Computed values

Calculations on ScMoRh6 (P4/mmm) with r2SCAN yield a ħω_p (intraband, unscreened) of 5.42 eV, an unscreened plasma energy (minimum over polarisation directions) of 4.97 eV, a lowest plasmon energy of 9.70 eV, a localised surface plasmon Q factor (−ε_1/ε_2) for 633 nm light of 0.39, an absorptance averaged over the solar spectrum in the opaque limit of 30 % and a fraction of daylight transmitted by a 10-nm-thick film of 10 %. Calculations on LuBiO4 (P2/c) with r2SCAN yield a bulk modulus B of 148 GPa. With DD-RSH-CAM, we obtain for S vacancy in Bi2Se2S (Pnma) (remark: further charges may be stable) a (2+/2-) thermodynamic transition level above the valence band edge of 1.24 eV and a (2+/2-) thermodynamic transition level below the conduction band edge of 0.23 eV. With r2SCAN, we obtain for Ca3BCNCl2 (Pnma) an elastic stiffness C44 of 12.6 GPa, an elastic stiffness C55 of 26.0 GPa and an elastic stiffness C66 of 30.5 GPa. With r2SCAN+U, we obtain for Sr2GdUO6 (Fm-3m) a spontaneous magnetization of 0.56 T. Calculations on MnAg5 (Amm2) with PBEsol+DMFT (remark: not the ground state) yield a largest long-lived d-shell local moment in the paramagnetic state of 3.821 μ_B and an instantaneous d-shell moment (maximum over sites) of 3.894 μ_B. With r2SCAN, we obtain for Ca3Ta2O8 (C2/c) an optical permittivity ε_opt of 3.59, an ε_0 − ε_∞ of 8.15, an index of refraction of 1.89, a birefringence of 0.011, a normal-incidence reflectivity from ε_∞ of 0.095 and an optical polarizability of 20.2 Å³ per formula unit. With r2SCAN, we obtain for full-Heusler Ni2HfSn a calculated band gap of 0.00 eV. In experiments on Ni2HfSn (Fm-3m), the band gap is 0 eV (Heusler, a metal, no gap). With r2SCAN+rVV10, we obtain for AgTcCl6 (C2/m) a minimum technetium–chlorine bond distance d_min of 2.32 Å and a minimum silver–chlorine bond distance d_min of 2.49 Å. Calculations on ScTe4 (P4/mcc) with r2SCAN+rVV10 yield an imaginary part of the interband dielectric function at 0.5 eV of 20, an imaginary part of the interband dielectric function at 0.75 eV of 11, an imaginary part of the interband dielectric function at 1 eV of 12, an imaginary part of the interband dielectric function at 1.25 eV of 17, an imaginary part of the interband dielectric function at 1.5 eV of 17 and an imaginary part of the interband dielectric function at 2 eV of 16. With r2SCAN+rVV10, we obtain for Tl2ZnSnTe4 (I-42m) a formation energy per atom of -0.37 eV/atom. With r2SCAN, we obtain for L12 Cu3Au a ħω_p (intraband, unscreened) of 7.58 eV, a localised surface plasmon Q factor (−ε_1/ε_2) for 633 nm light of 1.1, an absorptance averaged over the solar spectrum in the opaque limit of 22 %, a fraction of daylight transmitted by a 10-nm-thick film of 39 % and a mean imaginary part of the interband dielectric function from 800 to 2500 nm of 23.